r²SCAN+rVV10 predicts that Ba2Sr2P2O (I4/mmm) has an in-plane (ab) hole effective mass of 0.30 m_e and a m$_{h}$* along c of 1.8 m_e.
r2SCAN meta-GGA gives Ac1 Ag1 Mg1 P2 (P3m1) an in-plane (ab) hole effective mass of 0.40 m_e and a m$_{h}$* along c of 0.84 m_e.
r2SCAN meta-GGA predicts that As2 Cu1 Ga3 Se2 (P$\bar{4}$m2) has an in-plane (ab) hole effective mass of 0.51 m_e and a m$_{h}$* along c of 0.87 m_e.
r2SCAN meta-GGA predicts that CaScF5 (Immm) has a m$_{h}$* along c of 5.0 m_e, an effective hole mass parallel to b of 5.2 m_e and a m$_{h}$* along a of 14 m_e.
r2SCAN meta-GGA predicts that Ge1 Na8 O6 (P6$_{3}$cm) has an in-plane (ab) hole effective mass of 8.4 m_e.
r²SCAN+rVV10 gives Br6 K1 Nb1 Rb1 (P$\bar{3}$1c) an in-plane (ab) hole effective mass of 7.5 m_e and a m$_{h}$* along c of 5.0 m_e.
r²SCAN+rVV10 gives β-In(IO$_{3}$)$_{3}$ an in-plane (ab) hole effective mass of 6.4 m_e and a m$_{h}$* along c of 4.3 m_e.
r²SCAN+rVV10 predicts that Na2AgNdI6 (R3) has an in-plane (ab) hole effective mass of 0.98 m_e and a m$_{h}$* along c of 9.3 m_e.
r²SCAN+rVV10 predicts that S3 Ta1 (P2$_{1}$/m) has a hole effective mass at 2° from the c* axis of 0.55 m_e, an effective hole mass parallel to b of 1.0 m_e and an effective hole mass along a direction 2° from the a axis of 2.2 m_e.
r²SCAN+U predicts that Mg1 Mn1 O4 Zn1 (Imma) has a m$_{h}$* along a of 0.83 m_e, a m$_{h}$* along c of 14 m_e and an effective hole mass parallel to b of 44 m_e.
r²SCAN+rVV10 gives NaCuMnTe2 (P3m1) an in-plane (ab) hole effective mass of 0.41 m_e and a m$_{h}$* along c of 5.3 m_e.
r2SCAN meta-GGA gives K1 O4 Tl1 U1 (I4mm) an in-plane (ab) hole effective mass of 5.0 m_e and a m$_{h}$* along c of 1.3 m_e.
r²SCAN+U predicts that Co1 Mg6 Ni1 O8 (P4/mmm) has an in-plane (ab) hole effective mass of 3.3 m_e and a m$_{h}$* along c of 37 m_e.
r2SCAN meta-GGA predicts that Li4FeH6 (R-3c) has an in-plane (ab) hole effective mass of 12 m_e and a m$_{h}$* along c of 14 m_e.
r2SCAN meta-GGA gives K3 Lu1 O6 Sb2 (P$\bar{3}$m1) an in-plane (ab) hole effective mass of 1.1 m_e and a m$_{h}$* along c of 1.6 m_e.
r2SCAN meta-GGA gives Ba1 F6 Sn1 Zn1 (P3) an in-plane (ab) hole effective mass of 4.0 m_e and a m$_{h}$* along c of 3.2 m_e.
r2SCAN meta-GGA predicts that Ir1 La2 O7 Rb2 (R$\bar{3}$c) has an in-plane (ab) hole effective mass of 5.9 m_e.
r2SCAN meta-GGA gives Fr3 O8 S2 (C2/m) an effective mass of holes at an angle of 16° to [10$\bar{1}$] of 7.5 m_e and a hole effective mass along [101] of 19 m_e.
r2SCAN meta-GGA predicts that Ge2 O7 Pb2 Rb2 (P$\bar{3}$m1) has an in-plane (ab) hole effective mass of 3.5 m_e and a m$_{h}$* along c of 3.7 m_e.
r2SCAN meta-GGA predicts that Ge2 O7 Sn2 (P$\bar{1}$) has an effective mass of holes at an angle of 4° to [1$\bar{1}$0] of 5.4 m_e, an effective mass of holes at an angle of 24° to [110] of 26 m_e and a hole effective mass m$_{h}$* at 14° from [001] of 38 m_e.
r2SCAN meta-GGA predicts that RaNbF6 (C2/m) has a hole effective mass at 11° from the c* axis of 27 m_e.
r2SCAN meta-GGA predicts that BiCuNpO6 (P-31c) has an in-plane (ab) hole effective mass of 1.7 m_e and a m$_{h}$* along c of 1.1 m_e.
r²SCAN+U gives B2 Ba1 Ni1 O5 (P1) an effective mass of holes at an angle of 4° to [1$\bar{1}$$\bar{1}$] of 4.0 m_e, an effective mass of holes at an angle of 5° to [01$\bar{1}$] of 6.9 m_e and a m$_{h}$ at 28° to the (100) plane normal of 18 m_e.
r²SCAN+U+rVV10 predicts that Cl4 Li1 Mn1 (P$\bar{1}$) has an effective mass of holes at an angle of 28° to [101] of 1.6 m_e, a hole effective mass at 19° from the normal to the ac plane of 6.7 m_e and an effective mass of holes at an angle of 17° to [10$\bar{1}$] of 14 m_e.